K2Mg3H8 [C2/m] by DFT-r2SCAN → energy above the convex hull 34 meV/atom, E_coh 2.27 eV atom⁻¹, mass density 1.40 g/cm3
(O2)Sb(Cl2)F6 [P-1] by r2SCAN+rVV10 → energy above the convex hull 0.0 meV/atom, E_coh 3.03 eV atom⁻¹, mass density 3.17 g/cm3, E_form (SOC) -1.533 eV atom⁻¹
LiBaCeTe3 [Cmcm] by r2SCAN+rVV10 → energy above the convex hull 0.0 meV/atom, E_coh 4.36 eV atom⁻¹, mass density 5.45 g/cm3, E_form (SOC) -1.735 eV atom⁻¹
Ba2YAg5S6 [C2/m] by DFT-r2SCAN → energy above the convex hull 0.0 meV/atom, E_coh 4.12 eV atom⁻¹, mass density 5.58 g/cm3
IrSbP [P21/c] by DFT-r2SCAN → energy above the convex hull 0.0 meV/atom, E_coh 4.99 eV atom⁻¹, mass density 10.24 g/cm3, E_form (SOC) -0.629 eV atom⁻¹
KNpF4 [Cmmm] by DFT-r2SCAN → energy above the convex hull 0.0 meV/atom, E_coh 5.24 eV atom⁻¹, mass density 5.81 g/cm3, E_form (SOC) -3.745 eV atom⁻¹
Na2HfTe2S [C2/m] by r2SCAN+rVV10 → energy above the convex hull 27 meV/atom, E_coh 4.12 eV atom⁻¹, mass density 5.38 g/cm3, E_form (SOC) -1.271 eV atom⁻¹
CoCr2Se4 [Fd-3m] by DFT-r2SCAN → energy above the convex hull 0.0 meV/atom, E_coh 3.83 eV atom⁻¹, mass density 5.57 g/cm3
NaSn(CO3)(PO4) [P21/m] by DFT-r2SCAN → energy above the convex hull 33 meV/atom, E_coh 5.17 eV atom⁻¹, mass density 3.32 g/cm3, E_form (SOC) -1.965 eV atom⁻¹
CaAgF6 [C2/m] by DFT-r2SCAN → energy above the convex hull 49 meV/atom, E_coh 3.43 eV atom⁻¹, mass density 4.20 g/cm3
KHgAsSe3 [P21/m] by r2SCAN+rVV10 → energy above the convex hull 50 meV/atom, E_coh 2.65 eV atom⁻¹, mass density 5.67 g/cm3, E_form (SOC) -0.514 eV atom⁻¹
Ba2ZnTe2F2 [P-4m2] by r2SCAN+rVV10 → energy above the convex hull 2 meV/atom, E_coh 4.42 eV atom⁻¹, mass density 5.72 g/cm3, E_form (SOC) -2.575 eV atom⁻¹
C18H12BrN5O [P-1] by r2SCAN+rVV10 → energy above the convex hull 323 meV/atom, E_coh 5.23 eV atom⁻¹, mass density 1.70 g/cm3
CoFeRh4S8 [F-43m] by DFT-r2SCAN → energy above the convex hull 0.0 meV/atom, E_coh 4.52 eV atom⁻¹, mass density 5.43 g/cm3
Tl2BrCl [P4/mmm] by r2SCAN+rVV10 → energy above the convex hull 45 meV/atom, E_coh 2.91 eV atom⁻¹, mass density 6.36 g/cm3, E_form (SOC) -0.953 eV atom⁻¹
Ce3PuO4Cl4 [P4mm] by r2SCAN+U → energy above the convex hull 1 meV/atom, mass density 6.35 g/cm3
calcium hafnium oxide [R-3c] by DFT-r2SCAN → energy above the convex hull 32 meV/atom, E_coh 7.02 eV atom⁻¹, mass density 6.85 g/cm3, E_form (SOC) -3.620 eV atom⁻¹; vs experiment: CaHfO3 (Pnma): formation enthalpy = -433 kcal/mol (298 K)
Tl4Si5O12 [C2/c] by DFT-r2SCAN → energy above the convex hull 0.0 meV/atom, E_coh 5.55 eV atom⁻¹, mass density 5.39 g/cm3, E_form (SOC) -2.390 eV atom⁻¹
RbPa(BO3)2 [C2/c] by DFT-r2SCAN → energy above the convex hull 29 meV/atom, E_coh 6.64 eV atom⁻¹, mass density 4.74 g/cm3, E_form (SOC) -2.993 eV atom⁻¹
Cu2ZnO4 [P-1] by DFT-r2SCAN → energy above the convex hull 43 meV/atom, E_coh 3.83 eV atom⁻¹, mass density 5.98 g/cm3
CsPbPuI6 [P312] by r2SCAN+rVV10 → energy above the convex hull 44 meV/atom, E_coh 3.06 eV atom⁻¹, mass density 4.90 g/cm3, E_form (SOC) -1.197 eV atom⁻¹
Li2MgPt2O6 [C2/m] by DFT-r2SCAN → energy above the convex hull 38 meV/atom, E_coh 4.54 eV atom⁻¹, mass density 7.53 g/cm3, E_form (SOC) -1.534 eV atom⁻¹
Rb3Ac2US6 [C2/m] by r2SCAN+rVV10 → energy above the convex hull 10 meV/atom, E_coh 4.92 eV atom⁻¹, mass density 5.04 g/cm3, E_form (SOC) -2.019 eV atom⁻¹
PbAs2I8 [P-1] by r2SCAN+rVV10 → energy above the convex hull 25 meV/atom, E_coh 2.21 eV atom⁻¹, mass density 5.20 g/cm3, E_form (SOC) -0.291 eV atom⁻¹
RbIn2AcCl6 [R3] by r2SCAN+rVV10 → energy above the convex hull 115 meV/atom, E_coh 3.74 eV atom⁻¹, mass density 3.80 g/cm3, E_form (SOC) -1.950 eV atom⁻¹
HgCdIn2I4 [C2/m] by r2SCAN+rVV10 → energy above the convex hull 23 meV/atom, E_coh 2.15 eV atom⁻¹, mass density 6.30 g/cm3, E_form (SOC) -0.483 eV atom⁻¹
CsKSnI4 [I4mm] by r2SCAN+rVV10 → energy above the convex hull 75 meV/atom, E_coh 2.74 eV atom⁻¹, mass density 3.87 g/cm3, E_form (SOC) -1.157 eV atom⁻¹
CsBi2CuS4 [Cmc21] by r2SCAN+rVV10 → energy above the convex hull 3 meV/atom, E_coh 3.46 eV atom⁻¹, mass density 5.96 g/cm3, E_form (SOC) -0.594 eV atom⁻¹
Cs2TaNiS4 [Fddd] by r2SCAN+rVV10 → energy above the convex hull 9 meV/atom, E_coh 4.67 eV atom⁻¹, mass density 4.45 g/cm3, E_form (SOC) -1.277 eV atom⁻¹
Cu6MnCm4S10 [P-1] by DFT-r2SCAN → energy above the convex hull 12 meV/atom, E_coh 4.69 eV atom⁻¹, mass density 7.50 g/cm3, M_tot 0.00 μB per formula unit, E_form (SOC) -1.281 eV atom⁻¹
Rb2Ca2(SO4)3 langbeinite by DFT-r2SCAN → energy above the convex hull 2 meV/atom, E_coh 4.82 eV atom⁻¹, mass density 3.00 g/cm3
Rb2LiSbF6 [Fm-3m] by DFT-r2SCAN → energy above the convex hull 100 meV/atom, E_coh 3.89 eV atom⁻¹, mass density 4.36 g/cm3, E_form (SOC) -2.792 eV atom⁻¹